- VMn2Ge (P4/mmm, no. 123): TM volume of the conventional unit cell (4 atoms) 46.89 Å³
- Gd2GeO5 (P21/c, no. 14): DFT (r2SCAN) volume of the conventional unit cell (32 atoms) 437.1 Å³, volume per atom 13.66 Å³
- HgAsP (C2): r2SCAN+rVV10 volume of the conventional unit cell 270.4 Å³, number of atoms in the cell 12
- La2NBi (P4/nmm, no. 129): MACE-MPA-0 (machine-learned potential) volume of the conventional unit cell 222.0 Å³, number of formula units Z 2
- Sr2CoSe4 (Pc, no. 7): DFT (r2SCAN) volume of the conventional unit cell 1102 Å³, number of atoms in the cell 42
- cubic spinel ZnIn2O4: DFT (PBEsol) volume of the conventional unit cell 707.6 Å³, number of atoms in the cell 56
- AgAuTe2S2 (P2/c): r2SCAN+rVV10 volume of the conventional unit cell (12 atoms) 292.3 Å³
- RaBaMgH6 (P3m1, no. 156): DFT (r2SCAN) volume of the conventional unit cell 132.6 Å³, number of formula units Z 1
- NaZn2Al2 (I4/mmm, no. 139): PET-OMAD-S (machine-learned potential) volume of the conventional unit cell (Z = 2) 190.1 Å³, volume per atom 19.01 Å³
- Sc2TeS (R3m, no. 160): DFT (r2SCAN) volume of the conventional unit cell (hexagonal axes) 253.4 Å³, number of formula units Z 3
- LiTi2Al3 (Cmmm, no. 65): DFT (r2SCAN) volume of the conventional unit cell (Z = 2) 189.4 Å³, volume per atom 15.78 Å³
- rock-salt GeSe: r2SCAN+rVV10 volume of the conventional unit cell 174.9 Å³, number of formula units Z 4